Computed values

Ti2SiN (P6_3/mmc) by DFT (r2SCAN) -> reflectance (450 nm) 50 %, reflectance (550 nm) 53 %, reflectance (633 nm) 49 %, reflectance (650 nm) 49 %
ordered Mg0.25Zn0.75Te (P-43m) by r2SCAN+rVV10 -> density 5.16 g/cm³, energy above competing phases 17 meV/atom, cohesive energy 2.75 eV/atom
ZnNi3Y2Ge4 (P-4m2) by DFT (LDA) -> density of states within about 0.2 eV of the Fermi level 0.383 states/eV per atom
BSiPN4 (R3) by DFT-PBEsol -> lowest optical phonon at the zone centre (negative if imaginary) 184.2 cm⁻¹, mean lattice thermal conductivity at 300 K 29.93 W/(m K), lattice thermal conductivity across the c axis at 300 K 30.81 W/(m K), lattice thermal conductivity along the c axis at 300 K 28.16 W/(m K), mean lattice thermal conductivity at 300 K with a single isotope of each element 30.18 W/(m K)
MoLi2KF6 (C2) by r2SCAN+U -> electron mass (at 2° from [10−1]) 0.64 m_e, electron mass (at 21° from the normal to the ab plane) 0.65 m_e, electron mass (along b) 0.66 m_e
Al6Co5 (Immm) by DFT (r2SCAN) -> computed band gap 0.00 eV
Y2Se2S (Immm), temperature: 600 K by r2SCAN+rVV10 -> median speed (heat carriers along the worst direction) 1.8 km/s, median lifetime (heat carriers along the worst direction) 16 ps
AgZnNiF6 (C2/c), (011) surface, ending in F over 2 F by r2SCAN+U -> surface energy 0.48 J/m2